First-principles data

formula  space group  theory  result
L10 CoPt  P4/mmm  EAM (force field)  cell volume (Z = 1) 25.76 Å³
cubic CdIn2S4  -  vdW-DF2  cell volume 1440 Å³; number of formula units Z 8; volume per atom 25.71 Å³
TiPtSi2  Pmn2_1  SevenNet-l3i5 (machine-learned potential)  cell volume 118.5 Å³; number of formula units Z 2
TaSi  Fm-3m  DFT-PBE  cell volume (8 atoms) 136.5 Å³; volume per atom 17.06 Å³